Cs2Mg3SiAs4 [C222]
functional: r2SCAN+rVV10
electron effective mass along a: 0.34 mₑ
m_e*[001]: 0.38 mₑ
conduction-band effective mass along b: 3.4 mₑ

Y2SiAt2 [R-3m]
functional: r2SCAN+rVV10
effective mass of electrons in the (001) plane: 0.25 mₑ
m_e*[001]: 5.9 mₑ

NaYbCl4 [P2/c]
functional: r2SCAN+rVV10
electron effective mass along a: 26 mₑ

Ni2PdF6 [P42/mnm]
functional: r2SCAN+U
effective mass of electrons in the (001) plane: 2.5 mₑ

ytterbium thioaluminate [Cccm]
functional: r2SCAN
conduction-band effective mass along b: 0.48 mₑ
electron effective mass along a: 0.51 mₑ
m_e*[001]: 2.3 mₑ

Y2NiCoO6 [P2_1/c]
functional: r2SCAN+U
conduction-band effective mass along b: 1.7 mₑ
effective electron mass at 4° to the ab-plane normal: 1.8 mₑ
electron m* at 4° relative to the a axis: 3.1 mₑ

PtS2 [R-3m]
functional: r2SCAN+rVV10
effective mass of electrons in the (001) plane: 0.47 mₑ
m_e*[001]: 0.61 mₑ

C8H16Cl2CuHg2N8 [P-1]
functional: r2SCAN+rVV10
electron effective mass along [1−10]: 11 mₑ

MnGeO2Br [P2_1/m]
functional: r2SCAN+U+rVV10
electron m* at 2° relative to the a axis: 1.5 mₑ
conduction-band effective mass along b: 5.5 mₑ
effective electron mass at 2° to the ab-plane normal: 14 mₑ

C9H10 [P2_1/c]
functional: r2SCAN+rVV10
m_e*[001]: 1.5 mₑ
effective electron mass along a*: 2.6 mₑ
conduction-band effective mass along b: 5.8 mₑ

ZnO [P63mc]
functional: r2SCAN
effective mass of electrons in the (001) plane: 0.20 mₑ
m_e*[001]: 0.20 mₑ
experiment: ZnO (wurtzite, P63mc): electron mass = 0.247 m_e (in the basal plane, bare band mass at conduction band minimum, method of four coefficients), electron mass = 0.28 m_e (along c, 300 K)

CaAgAlF6 [P-31c]
functional: r2SCAN
effective mass of electrons in the (001) plane: 0.59 mₑ
m_e*[001]: 0.67 mₑ